First-principles data

Formula & Space group & Functional & Remark & Total magnetic moment [μB per formula unit] \\
\hline
Pd-Ni compound PdNi$_8$ & I4/mmm & r2SCAN & - & 6.48 \\
RbCoF3 & Pm-3m & BEEF-vdW & in its own antiferromagnetic order & 0.00 \\